First-principles data

formula & space group & system & method & remark & result & experiment \\
\hline
monoclinic La3Mg7Al4 & C2/m, no. 12 & - & r²SCAN & - & permittivity at 633 nm (ε1) -5.7; permittivity at 633 nm (ε2) 22 & - \\
triclinic MgZr(PO4)2·4H2O & P-1, no. 2 & - & r²SCAN+rVV10 & - & shear modulus 32 GPa; Young's modulus 76 GPa & - \\
monoclinic Fe2PuCl8 & C2/m, no. 12 & - & r²SCAN+U+rVV10 shifted to the HSE06 gap & - & refractive index at long wavelengths 2.46; electronic permittivity 6.04; refractive index at 589 nm 1.81; birefringence at long wavelengths 1.349; birefringence at 589 nm 0.367; onset of direct absorption at 1 per μm 0.66 eV & - \\
monoclinic La4Bi2AsN2 & C2/m, no. 12 & - & r²SCAN+rVV10 & - & field gradient Vzz (Bi) 74.0 ×10²¹ V/m²; field gradient's asymmetry (Bi) 0.84; quadrupole coupling size (Bi) 755 MHz; highest NQR line (Bi) 118 MHz; field gradient Vzz (As) 3.95 ×10²¹ V/m²; field gradient's asymmetry (As) 0.78 & - \\
monoclinic CsHf2Zr4As3Te6 & C2/m, no. 12 & - & GGA-PBEsol & - & density 6.19 g/cm³; energy above competing phases -33 meV/atom; states at Fermi level 0.39 per eV per atom & - \\
triclinic C12OBr10 & P-1, no. 2 & - & r²SCAN+rVV10 & - & nearest neighbours (C–O) 1.37 Å; nearest neighbours (C–C) 1.39 Å; nearest neighbours (C–Br) 1.87 Å & - \\
GeVTe6 & C2/m & - & r²SCAN+rVV10 & - & mean Bader basin volume (Ge) 18.6 Å³; mean Bader basin volume (V) 11.3 Å³; mean Bader basin volume (Te) 34.2 Å³ & - \\
thortveitite-type Sc2Ge2O7 & - & +3% biaxial strain in the (100) plane, other dimensions held & GGA-PBEsol & - & lowest optical phonon at the zone centre (negative if imaginary) -26.43 cm⁻¹; mean electronic relative permittivity 3.929; long-wavelength refractive index (mean over directions) 1.982 & unstrained Sc2Ge2O7 (C2/m): refractive index 1.847 \\
monoclinic Hf3TaSe8 & P2/m, no. 10 & - & HSE06+D3(BJ) & - & density of states within about 0.4 eV of the Fermi level 0.226 states/eV per atom & - \\
tetragonal Al2CS & P-4m2, no. 115 & - & r²SCAN & - & mean Bader basin volume (Al) 5.0 Å³; mean Bader basin volume (C) 23.6 Å³; mean Bader basin volume (S) 27.3 Å³ & - \\
NaCo5S8 & C2/m & - & r²SCAN & - & distance to the next valence band 0.14 eV & - \\
rhombohedral ScNiRu2Ga4 & R-3m, no. 166 & - & r²SCAN & - & permittivity at 633 nm (ε1) -1.9; permittivity at 633 nm (ε2) 22 & - \\
trirutile Fe2TeO6 & - & - & r²SCAN+U & - & electron effective mass 3.40 m_e & - \\
Si0.5Ca0.29B0.21O1.31N0.2 glass & - & - & r²SCAN+rVV10 & a learned potential made the glass & longitudinal speed of sound 6.05 km/s; transverse speed of sound 3.33 km/s & - \\
orthorhombic Ag5F & Cmmm, no. 65 & - & r²SCAN & - & interband ε2 (0.5 eV) 22; interband ε2 (0.75 eV) 15; interband ε2 (1 eV) 19; interband ε2 (1.25 eV) 11; interband ε2 (1.5 eV) 6.6; interband ε2 (2 eV) 3.7 & - \\
monoclinic Cs2HgI4(10-1) surface & P2_1/m, no. 11 & outermost layer Cs, subsurface I & r²SCAN+rVV10 & - & tensile surface stress averaged over directions 0.0 N/m & - \\